Calculated properties

r²SCAN shifted to the HSE06 gap run on SrMgSi (Pnma) finished: calculated onset above band gap = 0.23 eV, onset of direct absorption at 10 per μm = 1.55 eV, direct absorption at 589 nm = 50 per μm, efficiency of an ideal solar cell 0.5 μm thick by direct absorption = 6.4 %
r²SCAN+U shifted to the HSE06 gap run on triclinic Sr2ZrVO6 (P-1, no. 2) finished: calculated onset above band gap = 0.12 eV, onset of direct absorption at 10 per μm = 4.31 eV, direct absorption at 589 nm = 0.00 per μm, efficiency of an ideal solar cell 0.5 μm thick by direct absorption = 9.4 %
r²SCAN+U+rVV10 shifted to the HSE06 gap run on Na2TlTiBr6 (P1) finished: calculated onset above band gap = 0.19 eV, onset of direct absorption at 10 per μm = 3.87 eV, direct absorption at 589 nm = 0.00 per μm, efficiency of an ideal solar cell 0.5 μm thick by direct absorption = 6.3 %
r²SCAN shifted to the HSE06 gap run on monoclinic BaCaPtO3 (C2/m, no. 12) finished: calculated onset above band gap = 0.59 eV, onset of direct absorption at 10 per μm = 3.35 eV, direct absorption at 589 nm = 0.00 per μm, efficiency of an ideal solar cell 0.5 μm thick by direct absorption = 10.9 %
r²SCAN+U+rVV10 shifted to the HSE06 gap run on trigonal TlPbVCl6 (P312, no. 149) finished: calculated onset above band gap = 0.01 eV, onset of direct absorption at 10 per μm = 4.58 eV, direct absorption at 589 nm = 0.00 per μm, efficiency of an ideal solar cell 0.5 μm thick by direct absorption = 11.6 %
r²SCAN+rVV10 shifted to the HSE06 gap run on RbKVSeS2 (C2/m) finished: calculated onset above band gap = 0.16 eV, onset of direct absorption at 10 per μm = 3.33 eV, direct absorption at 589 nm = 0.00 per μm, efficiency of an ideal solar cell 0.5 μm thick by direct absorption = 14.5 %
r²SCAN+rVV10 shifted to the HSE06 gap run on orthorhombic SrAg2GeS4 (Pmn21, no. 31) finished: calculated onset above band gap = 0.50 eV, onset of direct absorption at 10 per μm = 3.46 eV, direct absorption at 589 nm = 0.00 per μm, efficiency of an ideal solar cell 0.5 μm thick by direct absorption = 5.6 %
r²SCAN+rVV10 shifted to the HSE06 gap run on monoclinic Na2ZrSb2Se6 (C2/m, no. 12) finished: calculated onset above band gap = 0.13 eV, onset of direct absorption at 10 per μm = 1.81 eV, efficiency of an ideal solar cell 0.5 μm thick by direct absorption = 26.0 %